Computed values

With SCAN, we obtain for CsAlTe2 (C2/c) a reciprocal of the direction-averaged inverse hole effective mass of 0.922 m₀.

With r2SCAN+rVV10, we obtain for Cr(110) in contact with ScPO4(100) (remark: this method failed a lab check: a work of adhesion's change between two substrates) a work of separation (WoS) of 1.07 J/m2, a work of adhesion (capped at twice the metal surface energy) of 1.07 J/m2 and a Young contact angle θY of 131 °.